With r²SCAN, we obtain for a neutral Ag vacancy in kesterite Ag2ZnGeS4 (I-4) (site 2c at 0 0.5 0.25, Ag-rich) a unrelaxed formation energy of 1.20 eV. With r²SCAN, we obtain for the neutral Ca vacancy in CaPtSi (#198) (Ca-rich) a unrelaxed formation energy of 3.59 eV and a change of net moment of 0.0 μB. With r²SCAN, we obtain for the neutral In vacancy in ScCu$_{4}$In (#216) (In-rich) (remark: ends as Cu on In's site beside a vacancy of Cu) a unrelaxed formation energy of 3.09 eV and a change of net moment of 0.0 μB. With r²SCAN, we obtain for the neutral Y vacancy in Y(SeO$_{4}$)F (#12) (Y-rich) a unrelaxed formation energy of 19.08 eV and a change of net moment of 1 μB. With r²SCAN, we obtain for a neutral Cl vacancy in Sm2SCl4 (C2/c) (site 8f at 0.09 0.4 0.42, Cl-rich) a unrelaxed formation energy of 4.43 eV and a change of net moment without 4f moments of 1 μB. Calculations on the neutral Sb vacancy in AgSbF$_{6}$ (#206) (Sb-rich) with r²SCAN yield a unrelaxed formation energy of 18.63 eV and a change of net moment of 1 μB. With r2SCAN+rVV10, we obtain for a neutral S vacancy in PbSnS3 (Pnma) (site 4c at 0.29 0.25 0.71, S-rich) a unrelaxed formation energy of 2.45 eV and a change of net moment of 0.0 μB. Calculations on the neutral Ta vacancy in Ca$_{4}$Ta$_{2}$O$_{9}$ (#165) (Ta-rich) with r²SCAN yield a unrelaxed formation energy of 19.72 eV and a change of net moment of 1 μB.